First-principles data

## monoclinic NbSe₂I₂ in C2/m, temperature: 300
derived from AMSET without the carriers' screening of phonons (r2SCAN's bands fitted to HSE06's, with spin-orbit coupling), and from the phonons' Boltzmann equation (r2SCAN+rVV10) results
maximum n-type thermoelectric figure of merit at 600 K (κ_L scaled from 300 K): 0.44

## tetragonal GaInAg₂S₄ in I-4
derived from AMSET without the carriers' screening of phonons (r2SCAN's bands fitted to HSE06's, with spin-orbit coupling), and from the phonons' Boltzmann equation (r2SCAN) results
maximum n-type thermoelectric figure of merit at 600 K (κ_L scaled from 300 K): 0.489

## tetragonal MgCu₂GeTe₄ in I-42m, temperature: 300
derived from AMSET without the carriers' screening of phonons (r2SCAN's bands fitted to HSE06's, with spin-orbit coupling), and from the phonons' Boltzmann equation (r2SCAN) results
maximum n-type thermoelectric figure of merit at 600 K (κ_L scaled from 300 K): 0.38

## monoclinic Cd₄Sb₃As in P2₁, temperature: 300
derived from AMSET without the carriers' screening of phonons (r2SCAN's bands fitted to HSE06's, with spin-orbit coupling), and from the phonons' Boltzmann equation (r2SCAN+rVV10) results
maximum n-type thermoelectric figure of merit at 600 K (κ_L scaled from 300 K): 1.76